Simulation summary

According to r²SCAN+rVV10 with HSE06 band edges, N at the Te position in CuTe2Y (P3m1) (1b site (1/3, 2/3, 0.75), under the growth conditions most favorable for the defect) has an E_f(q = 0, EF = E_VBM) of 1.67 eV and an E_f(q = -1, EF = E_VBM) of 1.69 eV.
According to r²SCAN with HSE06 band edges, interstitial Bi in Bi2Si2O7 (C2/m) (in the growth that favours it most) (remark: further charges may be stable) has an E_f(q = +3, EF = E_VBM) of -2.59 eV, an E_f(q = +2, EF = E_VBM) of -0.94 eV and an E_f(q = +1, EF = E_VBM) of 0.28 eV.
According to r²SCAN+rVV10 with HSE06 band edges, Tb at the Hg position in Cd2HgS2Se (Cmc2_1) (at the allowed chemical potentials that minimize its formation energy) has an E_f(q = +1, EF = E_VBM) of -0.05 eV and an E_f(q = 0, EF = E_VBM) of 1.33 eV.
According to r²SCAN with HSE06 band edges, the As vacancy in CuAu-ordered AsGa2P (at the allowed chemical potentials that minimize its formation energy) has an E_f(q = +3, EF = E_VBM) of 1.99 eV, an E_f(q = +2, EF = E_VBM) of 1.99 eV, an E_f(q = +1, EF = E_VBM) of 1.80 eV, an E_f(q = 0, EF = E_VBM) of 2.67 eV, an E_f(q = -1, EF = E_VBM) of 3.20 eV and an E_f(q = -2, EF = E_VBM) of 5.01 eV.
At the r²SCAN+rVV10 with HSE06 band edges level, the Ge vacancy in GeK4Se4 (P-43n) (growth environment most conducive to this defect, lattice site 6c (0.25, 0.5, 0)) (remark: further charges may be stable) shows an E_f(q = -4, EF = E_VBM) of 12.37 eV.
At the r²SCAN+rVV10 with HSE06 band edges level, C at the Sb position in chalcopyrite AsGa2Sb (at the allowed chemical potentials that minimize its formation energy) shows an E_f(q = 0, EF = E_VBM) of 2.41 eV and an E_f(q = -1, EF = E_VBM) of 2.42 eV.
At the r²SCAN with HSE06 band edges level, the O vacancy in BaBrHO (Pnma) (at the allowed chemical potentials that minimize its formation energy) (remark: further charges may be stable) shows an E_f(q = +2, EF = E_VBM) of -2.89 eV, an E_f(q = +1, EF = E_VBM) of -0.02 eV and an E_f(q = 0, EF = E_VBM) of 1.47 eV.
At the r²SCAN with HSE06 band edges level, Co at the Al position in kyanite-type Al2GeO5 (2i site, fractional coordinates 0.04, 0.32, 0.3, growth regime where this defect forms most readily) shows an E_f(q = -1, EF = E_VBM) of 4.16 eV and an E_f(q = -2, EF = E_VBM) of 10.56 eV.
At the r²SCAN with HSE06 band edges level, Cl at the O position in GeO6Se2 (P2_1/c) (4e position (0.29, 0.71, 0.59), grown under conditions most conducive to this defect) shows an E_f(q = +1, EF = E_VBM) of -0.33 eV, an E_f(q = 0, EF = E_VBM) of 2.48 eV and an E_f(q = -1, EF = E_VBM) of 6.53 eV.
According to r²SCAN+rVV10 with HSE06 band edges, interstitial H in O3SnTi (P2_1/m) (at the allowed chemical potentials that minimize its formation energy) (remark: further charges may be stable) has an E_f(q = +1, EF = E_VBM) of -0.47 eV, an E_f(q = 0, EF = E_VBM) of 1.68 eV and an E_f(q = -1, EF = E_VBM) of 3.88 eV.
According to r²SCAN with HSE06 band edges, an O interstitial in A-type O3Y2 (P-3m1) (at the allowed chemical potentials that minimize its formation energy) has an E_f(q = +2, EF = E_VBM) of 1.61 eV, an E_f(q = +1, EF = E_VBM) of 1.88 eV, an E_f(q = 0, EF = E_VBM) of 1.65 eV and an E_f(q = -2, EF = E_VBM) of 6.83 eV.
At the r²SCAN with HSE06 band edges level, Sn at the Sb position in BrF3RbSb (P-1) (at the allowed chemical potentials that minimize its formation energy) shows an E_f(q = +1, EF = E_VBM) of -0.26 eV, an E_f(q = 0, EF = E_VBM) of 1.38 eV and an E_f(q = -1, EF = E_VBM) of 3.04 eV.
At the r²SCAN+rVV10 with HSE06 band edges level, Mg at the In position in In2Li2Se6Si (Cc) (4a (0.02, 0.4, 0.31), allowed μi giving the lowest defect ΔHf) shows an E_f(q = +3, EF = E_VBM) of 1.20 eV, an E_f(q = +2, EF = E_VBM) of 1.23 eV, an E_f(q = +1, EF = E_VBM) of 0.64 eV, an E_f(q = 0, EF = E_VBM) of 0.97 eV and an E_f(q = -1, EF = E_VBM) of 1.59 eV.
According to r²SCAN with HSE06 band edges, Cl at the O position in CaCo2O4 (Pnma) (growth environment most conducive to this defect, lattice site 4c (0.3, 0.25, 0.85)) (remark: further charges may be stable) has an E_f(q = +1, EF = E_VBM) of 1.28 eV and an E_f(q = 0, EF = E_VBM) of 3.71 eV.
At the r²SCAN with HSE06 band edges level, Cr at the Ge position in BaF6Ge (R-3m) (at the allowed chemical potentials that minimize its formation energy) (remark: Its formation energy is below zero at every Fermi level, so either the crystal takes up this defect in bulk, or a competing phase that would limit it isn't listed) shows an E_f(q = +2, EF = E_VBM) of -2.50 eV, an E_f(q = +1, EF = E_VBM) of -2.19 eV, an E_f(q = 0, EF = E_VBM) of -0.14 eV, an E_f(q = -1, EF = E_VBM) of 4.00 eV, an E_f(q = -2, EF = E_VBM) of 12.40 eV and an E_f(q = -3, EF = E_VBM) of 19.83 eV.
According to r²SCAN+rVV10 with HSE06 band edges, Br at the Se position in 2H β-GaSe (at the allowed chemical potentials that minimize its formation energy) has an E_f(q = +1, EF = E_VBM) of 0.13 eV, an E_f(q = 0, EF = E_VBM) of 1.37 eV and an E_f(q = -1, EF = E_VBM) of 2.69 eV.
At the r²SCAN+rVV10 with HSE06 band edges level, As at the S position in 1T-PtS2 (at the allowed chemical potentials that minimize its formation energy) shows an E_f(q = 0, EF = E_VBM) of 1.19 eV and an E_f(q = -1, EF = E_VBM) of 1.43 eV.
At the r²SCAN+rVV10 with HSE06 band edges level, Dy at the Cd position in Cd4Se5Zn (R3m) (3a (0, 0, 0), allowed μi giving the lowest defect ΔHf) shows an E_f(q = +1, EF = E_VBM) of -0.34 eV and an E_f(q = 0, EF = E_VBM) of 1.21 eV.
According to r²SCAN+rVV10 with HSE06 band edges, Tm on Mg's site in Mg3Se2S (Cc) (site 4a at 0 0.08 0, in the growth that favours it most) (remark: further charges may be stable) has an E_f(q = +1, EF = E_VBM) of -1.78 eV, an E_f(q = 0, EF = E_VBM) of 1.50 eV and an E_f(q = -1, EF = E_VBM) of 5.76 eV.
At the r²SCAN with HSE06 band edges level, Sc on Mg's site in Mg3P2 (Ia-3) (in the growth that favours it most) (remark: further charges may be stable) shows an E_f(q = +1, EF = E_VBM) of -0.95 eV, an E_f(q = 0, EF = E_VBM) of 1.10 eV and an E_f(q = -1, EF = E_VBM) of 3.95 eV.
According to r²SCAN with HSE06 band edges, S at the O position in Ge3O4 (P4_2/mbc) (Wyckoff position 8g (0.33, 0.83, 0.25), chemical potential limit giving the lowest defect formation energy) (remark: further charges may be stable) has an E_f(q = 0, EF = E_VBM) of 1.30 eV and an E_f(q = -2, EF = E_VBM) of 6.97 eV.
At the r²SCAN with HSE06 band edges level, Ge vacancy in B20 RuGe (P213) (in the growth that favours it most) shows an E_f(q = 0, EF = E_VBM) of 1.81 eV, an E_f(q = -1, EF = E_VBM) of 2.06 eV and an E_f(q = -2, EF = E_VBM) of 2.48 eV.
At the r²SCAN+rVV10 with HSE06 band edges level, Al at the Ge position in Cu2GeSTe3Zn (Cm) (at the allowed chemical potentials that minimize its formation energy) shows an E_f(q = 0, EF = E_VBM) of 0.66 eV and an E_f(q = -1, EF = E_VBM) of 0.71 eV.
At the r²SCAN with HSE06 band edges level, As on S's site in CoSbS (Pbca) (in the growth that favours it most) shows an E_f(q = 0, EF = E_VBM) of 1.10 eV and an E_f(q = -1, EF = E_VBM) of 1.11 eV.
According to r²SCAN with HSE06 band edges, Fe at the Ca position in AgCaSb (Pnma) (at the allowed chemical potentials that minimize its formation energy) has an E_f(q = +1, EF = E_VBM) of 2.21 eV, an E_f(q = 0, EF = E_VBM) of 1.49 eV, an E_f(q = -1, EF = E_VBM) of 1.53 eV and an E_f(q = -2, EF = E_VBM) of 2.42 eV.
According to r²SCAN with HSE06 band edges, antisite Br on the N sublattice in Br3Li6N (Ibca) (8a (0, 0, 0), allowed μi giving the lowest defect ΔHf) (remark: further charges may be stable) has an E_f(q = +2, EF = E_VBM) of -3.09 eV and an E_f(q = 0, EF = E_VBM) of 2.87 eV.
According to r²SCAN+rVV10 with HSE06 band edges, the Cd vacancy in CdCu2GeSe2Te2 (Fmm2) (at the allowed chemical potentials that minimize its formation energy) has an E_f(q = 0, EF = E_VBM) of 1.20 eV, an E_f(q = -1, EF = E_VBM) of 1.23 eV and an E_f(q = -2, EF = E_VBM) of 1.35 eV.
At the r²SCAN with HSE06 band edges level, antisite As on the Cu sublattice in aktashite (As4Cu6Hg3S12) (9b position, fractional coordinates 0.03, 0.6, 0, optimal growth conditions for forming the defect) (remark: further charges may be stable) shows an E_f(q = +2, EF = E_VBM) of 1.11 eV, an E_f(q = +1, EF = E_VBM) of 1.42 eV and an E_f(q = 0, EF = E_VBM) of 1.80 eV.
According to r²SCAN with HSE06 band edges, Ir on Zn's site in wurtzite ZnO (P63mc) (in the growth that favours it most) (remark: further charges may be stable) has an E_f(q = +2, EF = E_VBM) of 0.21 eV, an E_f(q = 0, EF = E_VBM) of 4.12 eV and an E_f(q = -1, EF = E_VBM) of 6.83 eV.
According to r²SCAN+rVV10 with HSE06 band edges, O on Sb's site in InGaAlSb3 (Imm2) (site 2b at 0 0.5 0.59, in the growth that favours it most) (remark: further charges may be stable) has an E_f(q = +1, EF = E_VBM) of 2.94 eV, an E_f(q = -1, EF = E_VBM) of 3.09 eV, an E_f(q = -2, EF = E_VBM) of 4.28 eV and an E_f(q = -3, EF = E_VBM) of 5.60 eV.
At the r²SCAN+rVV10 with HSE06 band edges level, N at the S position in high-temperature GeS2 (4e position (0.07, 0.17, 0.6), grown under conditions most conducive to this defect) shows an E_f(q = +3, EF = E_VBM) of 1.81 eV, an E_f(q = +2, EF = E_VBM) of 2.77 eV, an E_f(q = 0, EF = E_VBM) of 2.91 eV and an E_f(q = -1, EF = E_VBM) of 4.27 eV.
At the r²SCAN with HSE06 band edges level, Cl at the O position in Al4CaO7 (C2/c) (at (0.12, 0.25, 0.65), Wyckoff 8f, defect E_form minimized over allowed chemical potentials) shows an E_f(q = +1, EF = E_VBM) of -1.22 eV and an E_f(q = -1, EF = E_VBM) of 8.25 eV.